Calculated properties

AlHg3Br4 (P-1) was studied in r²SCAN+D4, where its volume of the conventional unit cell equals 510.2 Å³ and its number of atoms in the cell equals 16. Within PBE, PbSiC2 (P3m1) is found to have a unit cell volume of 115.1 Å³ and a number of formula units Z of 2. Hf5ScHg3N5 (P3m1) was studied in r2SCAN, where its unit cell volume (14 atoms) equals 207.2 Å³. Bi2Y4Se9 (P-1) was studied in MACE-MPA-0+D3(BJ) (machine-learned potential), where its cell volume V (Z = 1) equals 416.3 Å³. Sr3CoO5 (P-43m) was studied in r²SCAN+U, where its cell volume V equals 149.6 Å³ and its number of formula units Z equals 1. SnPtCoU2 (Pmc21) was studied in MS0 (remark: doubtful), where its volume of the conventional unit cell equals 190.0 Å³ and its number of formula units Z equals 2. ZnAgYLa (P4mm) was studied in r2SCAN, where its volume of the unit cell (4 atoms) equals 100.1 Å³. Within EAM (force field), C14 ZrAl2 (P63/mmc) is found to have a unit-cell volume (Z = 4) of 222.9 Å³. Within r2SCAN, Pd2SrAsP (I4/mmm) is found to have a volume of the conventional unit cell of 383.8 Å³ and a number of atoms in the cell of 20. Ge5Se2Te3 (R-3m) was studied in PBEsol, where its unit cell volume (hexagonal axes) equals 718.5 Å³ and its number of atoms in the cell equals 30. Within PBEsol, Sn2Al6Mn (P-62m) is found to have a unit cell volume (9 atoms) of 163.0 Å³ and a volume per atom of 18.11 Å³. Within r²SCANh, Ga2Te3 (Cc) is found to have a cell volume V of 639.4 Å³ and a number of atoms in the cell of 20. InAg2BSe4 (I-4) was studied in PET-OMat-S (machine-learned potential), where its unit-cell volume (Z = 2) equals 386.4 Å³. PtNi (R-3m) was studied in PBE, where its volume of the unit cell (hexagonal axes) equals 81.40 Å³ and its number of atoms in the cell equals 6. Within LDA, Hf2CuSb3 (P-4m2) is found to have a unit-cell volume of 123.1 Å³, a number of formula units Z of 1 and a volume per atom of 20.51 Å³. Hg2AgBS4 (Pmn21) was studied in r2SCAN, where its unit-cell volume (16 atoms) equals 333.1 Å³ and its volume per atom equals 20.82 Å³. Within PET-OMat-S+D3(BJ) (machine-learned potential), CdHgSSe (P3m1) is found to have a unit-cell volume of 109.3 Å³, a number of atoms in the cell of 4 and a volume per atom of 27.33 Å³. InAgAuNi (I-4m2) was studied in r2SCAN, where its cell volume V (Z = 2) equals 130.5 Å³. Within HSE12, ZnFe3 (P-6m2) is found to have a cell volume V (4 atoms) of 44.26 Å³. Within HSE06, Hg2Cd3MgS6 (P3m1) is found to have a unit cell volume (Z = 1) of 302.3 Å³. Within WC, HfAs (P4/nmm) is found to have a cell volume (Z = 2) of 76.94 Å³ and a volume per atom of 19.23 Å³. Within EAM (force field), AlPdMg2 (P63/mmc) is found to have a cell volume (Z = 2) of 160.5 Å³. SnBiSbTe4 (R3m) was studied in rev-vdW-DF2, where its conventional cell volume (hexagonal axes, 21 atoms) equals 701.0 Å³. Within PBEsol, Sb2SiO5 (Cmc21) is found to have a unit cell volume (32 atoms) of 429.2 Å³ and a volume per atom of 13.41 Å³. Sn3C2Ge (P3m1) was studied in PBE, where its volume of the unit cell (6 atoms) equals 122.5 Å³ and its volume per atom equals 20.41 Å³. Within BEEF-vdW, Ag4In3 (I4mm) is found to have a volume of the unit cell (14 atoms) of 309.7 Å³ and a volume per atom of 22.12 Å³. Within TPSS, Ta2LiNaO6 (Cmmm) is found to have a unit cell volume (20 atoms) of 237.0 Å³ and a volume per atom of 11.85 Å³. SrYAlGa3 (R3m) was studied in PBEsol, where its volume of the conventional unit cell (hexagonal axes) equals 367.0 Å³, its number of atoms in the cell equals 18 and its volume per atom equals 20.39 Å³. Within SOGGA, Al3CuLa (I4mm) is found to have a unit cell volume of 190.6 Å³ and a number of formula units Z of 2. ZnSiO3 (R3c) was studied in SevenNet-0 (machine-learned potential), where its cell volume V (hexagonal axes, Z = 6) equals 261.5 Å³ and its volume per atom equals 8.715 Å³. SrTlCl3 (Cmcm) was studied in r²SCAN+rVV10, where its volume of the conventional unit cell (20 atoms) equals 605.2 Å³ and its volume per atom equals 30.26 Å³. Within r2SCAN, WMoO6 (P4mm) is found to have a unit cell volume of 112.5 Å³, a number of formula units Z of 1 and a volume per atom of 14.07 Å³.